compound  symmetry  theory  remark  net moment [μB per formula unit]
YMg3Ga2  Immm  r²SCAN  -  0.00
MnC6N2H4Br2  P21  r2SCAN+rVV10  -  0.00
mullite-type Bi2Fe4O9  -  GGA-PBEsol  in its own antiferromagnetic order  0.00
CuHgMnO4  Cmcm  PBE+U  another spin order may be lower  2.00